DFT results

crystal & space group & theory & result \\
\hline
Na2CuAuBr6 & P1 & r2SCAN+rVV10 & volume of the conventional unit cell (10 atoms) 273.4 Å³ \\
Ba2SrTi3O9 & Cm & vdW-DF-C09 & volume of the conventional unit cell 373.8 Å³; number of atoms in the cell 30; volume per atom 12.46 Å³ \\
Hg3GeO4 & P1 & rVV10 & volume of the conventional unit cell (Z = 1) 145.4 Å³; volume per atom 18.18 Å³ \\
rhombohedral Cd$_4$Mg$_3$S$_6$Se & R3m, #160 & PET-MAD-S 1.6 (machine-learned potential) & volume of the conventional unit cell (hexagonal axes, Z = 3) 1038 Å³ \\
cubic Ir$_3$Ga & Pm-3m, #221 & r²SCAN & volume of the conventional unit cell 57.22 Å³; number of formula units Z 1 \\
monoclinic HfZr$_5$Ga$_3$N$_3$ & Cm, #8 & PET-OMAD-S (machine-learned potential) & volume of the conventional unit cell 376.4 Å³; number of atoms in the cell 24 \\
γ-CuI & - & GFN1-xTB (tight binding) & volume of the conventional unit cell 237.4 Å³; number of formula units Z 4 \\
tetragonal Ga$_2$GeO$_5$ & I4$_1$/amd, #141 & r²SCAN & volume of the conventional unit cell 370.9 Å³; number of formula units Z 4; volume per atom 11.59 Å³ \\
orthorhombic VF$_2$ & Pnma, #62 & r2SCAN+U & volume of the conventional unit cell 307.0 Å³; number of atoms in the cell 24 \\
monoclinic CuSi$_4$P$_3$ & Cm, #8 & r²SCAN & volume of the conventional unit cell (16 atoms) 293.1 Å³ \\
cubic Si & Ia-3, #206 & LDA & volume of the conventional unit cell 281.9 Å³; number of atoms in the cell 16 \\
triclinic Ag$_5$MnF$_8$ & P-1, #2 & PBE+U & volume of the conventional unit cell (Z = 1) 230.6 Å³ \\